At the r²SCANh level, TlLaMo2O8 [I-4, tetragonal] shows a unit cell volume (Z = 2) of 367.2 Å³.